Crystal & Symmetry & Theory & Lowest optical phonon at the zone centre (negative if imaginary) [cm⁻¹] & Mean linear thermal expansion coefficient at 300 K [10⁻⁶/K] & Mean Grüneisen parameter at 300 K & Heat capacity at constant pressure at 300 K [J/(mol K)] & Entropy at 298.15 K [J/(mol K)] & expt. \\
\hline
CaF2 & Pnma & r2SCAN & 88.29 & 18.52 & 1.658 & 66.87 & 69.78 & CaF2 (Fm-3m): heat capacity = 69.3 J/(mol K) (313 K); CaF2 (fluorite, Fm-3m): linear thermal expansion coefficient = 18.9 10⁻⁶/K, Grüneisen parameter = 1.7, standard entropy = 16.4 cal/(mol K) (298 K) \\
CaMg3O4 & Cmmm & PBEsol & 205.4 & 12.15 & 1.699 & 159.36 & 128.72 & - \\